| formula | Sommerfeld coefficient [mJ/(mol K²)], experimental |
|---|---|
| Ag | 0.609 |
| Nb0.955Ti0.045 | 8 |
| Co (hcp) | 4.73 |
| Pt | 6.6 |